First-principles data

We ran r²SCAN on V$_4$IrC$_2$ in Cmcm, No. 63 and found that its unit cell volume (Z = 4) is 315.8 Å³.

When Cr$_2$B$_3$ in Cmcm, No. 63 is calculated with HSE, the unit-cell volume (Z = 4) is 151.6 Å³ and the volume per atom is 7.582 Å³.

We ran r²SCAN on TcMn$_2$B in I$\bar{4}$, No. 82 and found that its cell volume V is 355.8 Å³ and its number of atoms in the cell is 32.

We ran MACE-MPA-0 (machine-learned potential) on rocksalt LaTe in Fm$\bar{3}$m, No. 225 and found that its unit cell volume is 272.8 Å³ and its number of atoms in the cell is 8.